Simulation summary

When Pb5Se3Te2 (space group No. 12) is calculated with DFT-PBEsol, the conventional cell volume is 603.1 Å³, the number of formula units Z is 2 and the volume per atom is 30.16 Å³.
We ran DFT-PBE on CaAgZn2 (space group No. 225) and found that its unit cell volume (16 atoms) is 302.8 Å³.
We ran PET-OMAD-S (machine-learned potential) on HgZn3Se4 (space group No. 38) and found that its volume of the conventional unit cell is 382.0 Å³, its number of formula units Z is 2 and its volume per atom is 23.88 Å³.
We ran DFT-r2SCAN on Zn2PdF6 (space group No. 162) and found that its cell volume is 109.9 Å³ and its number of atoms in the cell is 9.
When Ge5C3 (space group P-43m) is calculated with SCAN, the cell volume V is 116.3 Å³ and the number of atoms in the cell is 8.
We ran DFT-r2SCAN on K2NiF4-type Ba2RuO4 (space group No. 139) and found that its unit cell volume is 214.3 Å³ and its number of formula units Z is 2.
We ran r2SCAN+rVV10 on Ag3TaS4 (space group No. 215) and found that its unit cell volume (8 atoms) is 217.7 Å³.
When K3Au5In (space group No. 74) is calculated with DFT-r2SCAN, the unit-cell volume (Z = 4) is 934.6 Å³ and the volume per atom is 25.96 Å³.
When LaPd (space group No. 63) is calculated with DFT-PBE, the unit-cell volume is 207.7 Å³, the number of formula units Z is 4 and the volume per atom is 25.97 Å³.
When thallium bismuth sulfide (space group No. 166) is calculated with r2SCAN+rVV10+SOC, the unit cell volume (hexagonal axes) is 317.9 Å³, the number of atoms in the cell is 12 and the volume per atom is 26.49 Å³.
We ran PET-OMAD-S+D3(BJ) (machine-learned potential) on Rb2Cd2SSe2 (space group No. 12) and found that its unit-cell volume is 401.3 Å³ and its number of atoms in the cell is 14.
When inverse spinel magnesium indium oxide (space group No. 74) is calculated with DFT-HSE06, the unit cell volume (28 atoms) is 349.7 Å³.
When Cd2HgSe2Te (space group Cm) is calculated with DFT-PBEsol, the cell volume is 362.8 Å³ and the number of formula units Z is 2.
When Ta3Co2 (space group No. 139) is calculated with r2SCAN+rVV10, the volume of the unit cell is 148.0 Å³ and the number of formula units Z is 2.
We ran vdW-DF3-opt1 on Ba2O5I (space group No. 5) and found that its unit cell volume (16 atoms) is 329.5 Å³ and its volume per atom is 20.60 Å³.
We ran DFT-r2SCAN on RuO3 (space group Pm-3m) and found that its conventional cell volume (Z = 1) is 51.24 Å³ and its volume per atom is 12.81 Å³.
We ran DFT-r2SCAN on Nd2PdPtO5 (space group No. 84) and found that its unit-cell volume is 488.2 Å³, its number of atoms in the cell is 36 and its volume per atom is 13.56 Å³.
We ran DFT-PBEsol on NaCl-type tin selenide and found that its volume of the conventional unit cell (8 atoms) is 209.4 Å³.
We ran DFT-HSE06 on Bi2TcO5 (space group No. 12) and found that its conventional cell volume (32 atoms) is 476.2 Å³.
We ran DFT-PBEsol on TiRuNiAl (space group No. 99) and found that its cell volume V is 52.49 Å³ and its number of atoms in the cell is 4.
We ran HISS on BaAgZn2 (space group No. 160) and found that its unit cell volume (hexagonal axes, 12 atoms) is 319.0 Å³.
When KHTeO3 (space group P-1) is calculated with DFT-r2SCAN, the unit cell volume is 200.8 Å³ and the number of formula units Z is 2.
We ran r2SCAN+U on lithium tetrafluoronickelate(II) (space group No. 55) and found that its unit cell volume is 137.3 Å³ and its number of atoms in the cell is 14.
When NaLiCl2 (space group No. 123) is calculated with rev-vdW-DF2, the volume of the conventional unit cell (4 atoms) is 80.01 Å³.